First-principles data

Calculations on Co<sub>2</sub>PtIr<sub>2</sub>Al<sub>3</sub> (No. 25) with PBEsol (remark: another spin order may be lower) yield a net moment of 1.32 μB/formula unit. Calculations on Na2ThP2 (P-3m1) with r2SCAN yield a net moment of 0.00 μB/formula unit. Calculations on YCrB4 (Pbam) with r2SCAN yield a net moment of 0.00 μB/formula unit. With HSE06, we obtain for Ag<sub>2</sub>HgGeSe<sub>4</sub> (No. 31) a net moment of 0.00 μB/formula unit. With HSE06, we obtain for AgAlS<sub>2</sub> (No. 65) a net moment of 0.00 μB/formula unit. With r2SCAN+rVV10, we obtain for MnBrCl (P21/c) a net moment of 0.00 μB/formula unit. With PBEsol, we obtain for CrZn12 (Im-3) (remark: not the ground state) a net moment of 2.13 μB/formula unit. Calculations on NaCeP<sub>2</sub>Se<sub>6</sub> (No. 14) with vdW-DF-cx yield a net moment of 1.0 μB/formula unit. Calculations on Lu<sub>6</sub>Pt<sub>7</sub>Cu (No. 148) with MS2 yield a net moment of 0.00 μB/formula unit. With r2SCAN, we obtain for Zn<sub>2</sub>HfTiN<sub>4</sub> (No. 156) a net moment of 0.00 μB/formula unit. With PBE0, we obtain for ThHf<sub>2</sub>O<sub>6</sub> (No. 162) a net moment of 0.00 μB/formula unit. With DD-r2SCANH, we obtain for elpasolite Cs<sub>2</sub>KCrF<sub>6</sub> a net moment of 3.0 μB/formula unit. With r2SCAN, we obtain for FeGa2Se4 (I-42m) a net moment of 0.00 μB/formula unit. Calculations on NaBa<sub>2</sub>O (No. 140) with PBEsol yield a net moment of 0.00 μB/formula unit. Calculations on Ti<sub>2</sub>TaMo<sub>2</sub> (No. 166) with r2SCAN (remark: the magnetic order is undecided) yield a net moment of 0.29 μB/formula unit. With r2SCAN, we obtain for Ti<sub>5</sub>Rh (No. 63) a net moment of 0.00 μB/formula unit. With RPBE, we obtain for FeMnB<sub>2</sub> (No. 31) a net moment of 3.19 μB/formula unit. Calculations on HfTe (P4/nmm) with r2SCAN+rVV10 yield a net moment of 0.00 μB/formula unit. Calculations on BaSnAs<sub>2</sub>O<sub>6</sub> (No. 166) with r2SCAN yield a net moment of 0.00 μB/formula unit. Calculations on Ag<sub>3</sub>NbSe<sub>4</sub> (No. 215) with r2SCAN+rVV10 yield a net moment of 0.00 μB/formula unit. With r2SCAN+U+rVV10, we obtain for MoCl<sub>3</sub> (No. 163) a net moment of 0.00 μB/formula unit. Calculations on CsV<sub>3</sub>O<sub>8</sub> (No. 11) with r2SCAN+rVV10 yield a net moment of 0.00 μB/formula unit. Calculations on CrP (Pnma) with r2SCAN yield a net moment of 0.00 μB/formula unit. Calculations on IrPtAg<sub>2</sub> (No. 123) with RPBE (remark: another spin order may be lower) yield a net moment of 0.78 μB/formula unit.